Computed values

At the r²SCAN+rVV10 level, the yttrium silver selenide Y$_5$AgSe$_8$ (F$\bar{4}$3m, no. 216) shows an Ag 4d orbital occupancy per atom of 9.9, a barycentre of the filled part of the Ag 4d band referenced to the valence band edge E$_v$ of -2.55 eV, an Y 4d orbital occupancy per atom of 1.7, a Se 4p orbital occupancy per atom of 4.8 and a barycentre of the filled part of the Se 4p band referenced to the valence band edge E$_v$ of -1.91 eV.

At the DFT-r2SCAN level, the lithium lanthanum platinum oxide LiLa$_2$PtO$_6$ (P2$_1$/c, no. 14) shows a La 5d orbital occupancy per atom of 1.1, a lanthanum 5d band centre (filled states only, Fermi level at zero) of -3.07 eV, a La 4f orbital occupancy per atom of 0.2, a lanthanum 4f band centre (filled states only, Fermi level at zero) of -2.11 eV, a Pt 5d orbital occupancy per atom of 7.3 and a platinum 5d band centre (filled states only, Fermi level at zero) of -4.45 eV.

According to DFT-r2SCAN, V2CrMn (P4/mmm) has a V 3d orbital occupancy per atom of 3.9, a vanadium 3d band centre (filled states only, Fermi level at zero) of -1.68 eV, a Cr 3d orbital occupancy per atom of 5.2, a chromium 3d band centre (filled states only, Fermi level at zero) of -1.60 eV, a Mn 3d orbital occupancy per atom of 5.9 and a manganese 3d band centre (filled states only, Fermi level at zero) of -2.12 eV.

According to DFT-r2SCAN, LaRhCuGaSn (P4/nmm, no. 129) has a Sn 5s orbital occupancy per atom of 1.3, a tin 5s band centre (filled states only, Fermi level at zero) of -7.89 eV, a Sn 5p orbital occupancy per atom of 2.6 and a tin 5p band centre (filled states only, Fermi level at zero) of -3.19 eV.

At the r²SCAN+rVV10 level, the strontium copper manganese telluride SrCuMnTe$_3$ (P2$_1$/m, no. 11) shows a Cu 3d orbital occupancy per atom of 9.8, a copper 3d band centre (filled states only, Fermi level at zero) of -2.53 eV, a Mn 3d orbital occupancy per atom of 5.4, a manganese 3d band centre (filled states only, Fermi level at zero) of -3.43 eV, a Te 5s orbital occupancy per atom of 1.9 and a tellurium 5s band centre (filled states only, Fermi level at zero) of -11.10 eV.

According to DFT-r2SCAN, LaCo8P5 (Pmmn) has a P 3p orbital occupancy per atom of 3.7 and a phosphorus 3p band centre (filled states only, Fermi level at zero) of -5.52 eV.

According to DFT-r2SCAN, Hg$_3$(AsO$_4$)$_2$ (mercury(II) arsenate) (P2$_1$/c, no. 14) has an O 2p orbital occupancy per atom of 5.0 and a barycentre of the filled part of the O 2p band referenced to the valence band edge E$_v$ of -2.65 eV.

At the DFT-r2SCAN level, the Mn-Pt-Al compound MnPt$_6$Al (P4/mmm, no. 123) shows a Mn 3d orbital occupancy per atom of 5.5, a manganese 3d band centre (filled states only, Fermi level at zero) of -2.92 eV, a Pt 5d orbital occupancy per atom of 9.0, a platinum 5d band centre (filled states only, Fermi level at zero) of -3.57 eV, an Al 3p orbital occupancy per atom of 2.1 and an aluminum 3p band centre (filled states only, Fermi level at zero) of -5.08 eV.

According to r²SCAN+rVV10, the indium gallium iodide In$_5$GaI$_6$ (C2/m, no. 12) has an I 5p orbital occupancy per atom of 5.2 and a barycentre of the filled part of the I 5p band referenced to the valence band edge E$_v$ of -2.99 eV.

At the DFT-r2SCAN level, the lanthanum aluminum silicide La$_{12}$AlSi$_5$ (Immm, no. 71) shows a Si 3p orbital occupancy per atom of 2.8 and a silicon 3p band centre (filled states only, Fermi level at zero) of -2.12 eV.

At the DFT-r2SCAN level, the lanthanum cerium thorium nitride La$_4$CeTh$_3$N$_8$ (R$\bar{3}$m, no. 166) shows a La 5d orbital occupancy per atom of 1.5, a lanthanum 5d band centre (filled states only, Fermi level at zero) of -2.49 eV, a La 4f orbital occupancy per atom of 0.2, a lanthanum 4f band centre (filled states only, Fermi level at zero) of -2.46 eV, a Ce 5d orbital occupancy per atom of 1.6 and a cerium 5d band centre (filled states only, Fermi level at zero) of -2.84 eV.

At the DFT-r2SCAN level, the hafnium tin oxide Hf$_3$SnO$_8$ (P2, no. 3) shows a Hf 5d orbital occupancy per atom of 1.6, a barycentre of the filled part of the Hf 5d band referenced to the valence band edge E$_v$ of -2.97 eV, a Sn 5s orbital occupancy per atom of 0.6, a barycentre of the filled part of the Sn 5s band referenced to the valence band edge E$_v$ of -6.09 eV, a Sn 5p orbital occupancy per atom of 0.9 and a barycentre of the filled part of the Sn 5p band referenced to the valence band edge E$_v$ of -3.70 eV.

At the r²SCAN+rVV10 level, C$_{13}$H$_{19}$NO (Cc, no. 9) shows a N 2p orbital occupancy per atom of 3.6 and a barycentre of the filled part of the N 2p band referenced to the valence band edge E$_v$ of -3.22 eV.

According to DFT-r2SCAN, the silver manganese sulfide Ag$_3$MnS$_4$ (I$\bar{4}$2m, no. 121) has an Ag 4d orbital occupancy per atom of 9.7, a silver 4d band centre (filled states only, Fermi level at zero) of -3.65 eV, a Mn 3d orbital occupancy per atom of 5.4, a manganese 3d band centre (filled states only, Fermi level at zero) of -3.12 eV, a S 3p orbital occupancy per atom of 4.8 and a sulfur 3p band centre (filled states only, Fermi level at zero) of -3.26 eV.

According to DFT-r2SCAN, the zirconium cobalt carbide ZrCoC (P$\bar{6}$2m, no. 189) has a Zr 4d orbital occupancy per atom of 3.0, a zirconium 4d band centre (filled states only, Fermi level at zero) of -3.52 eV, a Co 3d orbital occupancy per atom of 7.8, a cobalt 3d band centre (filled states only, Fermi level at zero) of -2.50 eV, a C 2p orbital occupancy per atom of 3.4 and a carbon 2p band centre (filled states only, Fermi level at zero) of -4.14 eV.

At the DFT-r2SCAN level, type-II clathrate RbNa$_2$Ge$_{17}$ shows a Rb 4p orbital occupancy per atom of 6.0, a rubidium 4p band centre (filled states only, Fermi level at zero) of -13.27 eV, a Ge 4s orbital occupancy per atom of 1.4, a germanium 4s band centre (filled states only, Fermi level at zero) of -9.54 eV, a Ge 4p orbital occupancy per atom of 2.7 and a germanium 4p band centre (filled states only, Fermi level at zero) of -4.30 eV.